First-principles data

r2SCAN, static, by perturbation theory run on orthorhombic GaSbSeS2 (Cmc21) finished: static Kurtz–Perry effective NLO coefficient d_KP = 36.78 pm/V, max. static d_eff (all polarizations parallel) = 53.10 pm/V